Calculations on LaBiSc2O6 in P4/mmm with GGA-PBE yield a conventional cell volume of 135.5 Å³, a number of atoms in the cell of 10 and a volume per atom of 13.55 Å³. Calculations on Zn4SSe2Te in Pmm2 with Stillinger-Weber (force field) yield a volume of the conventional unit cell of 188.5 Å³ and a number of formula units Z of 1. With r²SCAN+rVV10, we obtain for the sodium silver oxide NaAgO in I4/mmm a unit cell volume of 401.0 Å³, a number of formula units Z of 8 and a volume per atom of 16.71 Å³. With PET-MAD-S 1.6 (machine-learned potential), we obtain for GeNb3C3Sn in Pm a unit cell volume (8 atoms) of 135.5 Å³.